First-principles data

Calculations on OsHoB2 (space group Pnma, No. 62) with r2SCAN yield a boron electric field gradient (EFG) asymmetry parameter of 0.94, a B quadrupolar coupling constant CQ (absolute value) of 0.357 MHz and a max. NQR freq. (B) of 0.203 MHz.
Calculations on Zn2PtMgSr (space group Imm2, No. 44) with r2SCAN yield a shortest Pt–Zn bond length of 2.53 angstrom, a shortest Mg–Pt bond length of 2.63 angstrom and a shortest Sr–Pt bond length of 3.26 angstrom.
Calculations on Immm Nb3B4(001) on I4/mmm CsAuCl3(001) with r²SCAN+rVV10 with HSE06 band edges (remark: this method failed a lab check: a barrier's change between two metals on one substrate) yield an electron Schottky barrier of -0.184 eV and a hole Schottky barrier of 1.02 eV.
With r²SCAN+rVV10, we obtain for Fm-3m Co2FeSi(110) on Pm-3m ScAl3(110) an interface separation energy of 3.47 J m⁻², a shortest interatomic distance across the interface of 2.39 angstrom and a work function of Co2FeSi minus that of ScAl3 of 0.72 eV.